Computed values

Formula, Space group, Functional, Remark, Result
niobium oxynitride (NbON), Pca21, r²SCAN, -, net moment 0.00 μB per formula unit
TiCoNi2, P4/mmm, LDA, -, magnetic moment per formula unit 0.56 μB
Ba2PoI2, R-3m, rev-vdW-DF2, -, total spin moment 0.00 μB/formula unit
iron(II) niobate (FeNb2O6), P42/mnm, PBE, -, net moment 0.00 μB per formula unit
YZrCu2, Fm-3m, WC, doubtful, magnetic moment 0.00 μB/formula unit
SbB4As3O16, P-4, r2SCAN+rVV10, -, magnetic moment 0.00 μB/formula unit
ScInTe3, Cmc21, HSEsol, -, magnetic moment per formula unit 0.00 μB
VRhPt, Amm2, r²SCAN, -, total spin moment per formula unit 0.00 μB
Mo2InGaO8, Imm2, r2SCAN+rVV10, another spin order may be lower, net moment per formula unit 2.00 μB
Zn2As2O7, P-3, r2SCAN+rVV10, -, total spin moment 0.00 μB/formula unit
CaPdMnGe2, I-4m2, HSE06, other calculations of this phase find no net moment, total magnetic moment per formula unit 3.97 μB
MgMnS2, Cm, PBE, not the ground state, magnetic moment 5.0 μB/formula unit